First-principles data

rhombohedral In$_3$Ga$_5$P$_2$As$_6$ in R3m, no. 160 / r²SCAN / volume of the conventional unit cell (hexagonal axes, 48 atoms) 1162 Å³